DFT results

Crystal; Space group; Method; Remark; Magnetic moment [μB/formula unit]
WLaCaO4F3; Cc; DFT-PBEsol; -; 0.00
Bi3AgPd12; P4/mmm; DFT (r2SCAN); -; 0.00
CaLiN4; P4/mmm; DFT (r2SCAN); -; 0.00
ReFeO4; P21212; r²SCAN+U; -; 0.00
KTiO10N3; P21; r²SCAN+rVV10; -; 0.00
MgVH4; P4/mmm; DFT (r2SCAN); -; 0.00
tetragonal tungsten bronze Nb5Ba3O15; -; DFT (r2SCAN); -; 0.00
AlYGe; Cmcm; DFT (r2SCAN); -; 0.00
rock-salt ZrO; Fm-3m; DFT (r2SCAN); -; 0.00
Fe5O7; F-43m; r²SCAN+U; -; 14.00
NaCrTe2; R-3m; DFT (r2SCAN); -; 0.00
Li14N5; R-3m; DFT (r2SCAN); the magnetic order is undecided; 0.80
MnBa3P3; Cmce; DFT-PBE; another spin order may be lower; 4.00
NbSnS2; P3m1; DFT (r2SCAN); -; 0.02
TiCo2Si; Fm-3m; DFT-PBEsol; -; 1.97
CuIr5Mn2Si2; Pbam; DFT-PBE; -; 0.01